formula	symmetry	system	method	remark	result
Mo15Se19	P63/m, #176	-	r²SCAN	-	C11 46.6 GPa; C12 24.4 GPa; C13 27.3 GPa; C33 90.5 GPa; C44 26.5 GPa
BeBi2Ti4	I4/mcm, #140	-	r²SCAN+DMFT at 600 K with a fixed double counting, paramagnetic	-	DMFT bandgap E_g in the PM phase 0.0 eV; ratio of the DMFT effective mass to the band mass 1.46; Sommerfeld constant per formula unit calculated within DMFT 34.4 mJ/(mol K²); largest instantaneous local magnetic moment along one axis from DMFT 1.69 μB; largest long-lived local moment along one axis in paramagnetic DMFT 0.42 μB
alpha-quartz silicon(IV) oxide	P3221, #154	C_{O}-C_{O}	HSE06	C_O–C_O(-4) may not be converged; shallow levels aren't counted	lowest charge at which the defect is stable -4 e
cubic GaN (110)/bixbyite Dy2O3 (110) interface	-	-	r²SCAN+rVV10	-	work per unit area to separate the interface into two free surfaces 1.69 J/m²; minimum distance across the interface d_min 1.86 Å; interface dipole potential 2.30 eV
La4Pd12Si	Im-3m, #229	-	r²SCAN	-	E_f -0.88 eV/atom
trilithium niobate (Li3NbO4)	I4/mmm, #139	-	r²SCAN	-	calculated E_g 1.66 eV
BF5Sn	Cc, #9	-	r²SCAN+rVV10	-	C44 6.9 GPa; C55 13.2 GPa; C66 15.3 GPa; C15 -7.8 GPa; C25 1.6 GPa; C35 -4.1 GPa
CaMgSiO4	Pnma	-	r²SCAN	-	Si 3p orbital occupancy per atom 0.9; silicon 3p band centre (filled states only, valence band top at zero) -3.62 eV; O 2p orbital occupancy per atom 5.3; oxygen 2p band centre (filled states only, valence band top at zero) -2.05 eV